Computed values

- CaHf3S6 [C2/m]: r2SCAN+rVV10 ΔR between polarizations at 633 nm 15 points, average interband ε<sub>2</sub> from 800 to 2500 nm 0.1, average C<sub>abs</sub>/V of a small sphere in water (λ = 700–1350 nm) 21.4 μm² per μm³, average C<sub>abs</sub>/V of a small sphere in water (λ = 400–700 nm) 3.4 μm² per μm³
- YB2C2 [P4/mbm]: r²SCAN ΔR between polarizations at 633 nm 22 points, average interband ε<sub>2</sub> from 800 to 2500 nm 7.3, average C<sub>abs</sub>/V of a small sphere in water (λ = 700–1350 nm) 15.3 μm² per μm³, average C<sub>abs</sub>/V of a small sphere in water (λ = 400–700 nm) 23.9 μm² per μm³
- Hf<sub>2</sub>ScN<sub>3</sub> [P-3m1]: r²SCAN ΔR between polarizations at 633 nm 4 points, CIELAB a* − b* -49.6